formula  symmetry  theory  result
La-Y-Ir compound LaYIr  #12  r2SCAN  cell volume V (12 atoms) 322.4 Å³; volume per atom 26.87 Å³
cesium lithium indium chloride Cs2LiInCl6  #164  vdW-DF-cx  unit cell volume 281.3 Å³; number of formula units Z 1; volume per atom 28.13 Å³
molybdenum phosphide MoP  #194  PBEsol  cell volume (8 atoms) 113.2 Å³; volume per atom 14.15 Å³
Mg2Cd4S4TeSe  Cm  HSE06  cell volume V 639.5 Å³; number of atoms in the cell 24
La2CdZrO6  P21/c  r2SCAN  unit-cell volume 288.6 Å³; number of atoms in the cell 20; volume per atom 14.43 Å³
ordered Sn0.25Si0.75O2  #65  LDA  conventional cell volume (24 atoms) 206.6 Å³
Li-Ni-Sn compound LiNi5Sn3  #156  r2SCAN  volume of the unit cell (Z = 1) 125.8 Å³
CaZrO2I2  #99  PBE+D3(BJ)  conventional cell volume 131.8 Å³; number of formula units Z 1
Ta-Ru compound TaRu3  #62  r2SCAN  volume of the conventional unit cell (16 atoms) 233.1 Å³
TaMo5  P-3m1  PET-OMat-S (machine-learned potential)  volume of the conventional unit cell (Z = 1) 96.83 Å³
ordered AgAl0.5Ga0.5Te2  #82  PBEsol  unit cell volume (16 atoms) 477.9 Å³
CaCu5-type LaNi5  -  PBEsol  volume of the conventional unit cell (Z = 1) 82.04 Å³